Simulation summary

NiCmO3 (Pnma) was studied in r²SCAN+U, where its energy above the convex hull equals 15 meV/atom, its DOS(E_F) equals 0.25 per eV per atom, its unenhanced Sommerfeld coefficient γ equals 0.70 ×10⁻⁴ k_B/K per atom, its D_calc equals 10.51 g cm⁻³, its net magnetisation equals 8 μB per formula unit and its spin-orbit-corrected formation energy per atom equals -2.349 eV atom⁻¹.
Pd4Pt2Ga (P1) was studied in r2SCAN, where its energy above the convex hull equals 17 meV/atom, its atomisation energy per atom equals 4.66 eV atom⁻¹, its DOS(E_F) equals 0.99 per eV per atom, its unenhanced Sommerfeld coefficient γ equals 16.31 mJ/(mol K²), its D_calc equals 14.12 g cm⁻³ and its spin-orbit-corrected formation energy per atom equals -0.285 eV atom⁻¹.
Within r²SCAN+rVV10, Bi2Y2Sr2P (I4/mmm) is found to have an energy above the convex hull of 110 meV/atom, an atomisation energy per atom of 4.23 eV atom⁻¹, a DOS(E_F) of 0.61 per eV per atom, an unenhanced Sommerfeld coefficient γ of 10.15 mJ/(mol K²), a D_calc of 5.67 g cm⁻³ and a spin-orbit-corrected formation energy per atom of -1.183 eV atom⁻¹.
Within r2SCAN, SnPdSr4 (C2/c) is found to have an energy above the convex hull of 86 meV/atom, an atomisation energy per atom of 2.95 eV atom⁻¹, a DOS(E_F) of 0.55 per eV per atom, an unenhanced Sommerfeld coefficient γ of 7.74 mJ/(mol K²), a D_calc of 4.17 g cm⁻³ and a spin-orbit-corrected formation energy per atom of -0.521 eV atom⁻¹.